{"formula": "HoHg(110) [Pm3̄m] on top of Sr₂GeSe₄(010) [Ama2]", "xc": "r²SCAN+rVV10", "remark": "this method failed a lab check: work of separation", "work of separation [J m-2]": 1.91}
{"formula": "NiCo3O8", "sg": "R-3m", "xc": "DFT-HSE06", "electronic contribution to the dielectric constant": 8.31, "optical index n": 2.88, "birefringence δ": 1.484, "electronic zero-frequency reflectivity R(0)": 0.235, "electronic contribution to the polarizability [Å³ per formula unit]": 20.0}